At the r2SCAN+rVV10 level, triclinic Ag₅Hf₂F₁₃ [P1̄, #2] shows a volume of the conventional unit cell (Z = 1) of 252.0 Å³. According to PET-OMat-S (machine-learned potential), tetragonal Mg₂GdAg [I4/mmm, #139] has a unit cell volume (Z = 2) of 177.9 Å³.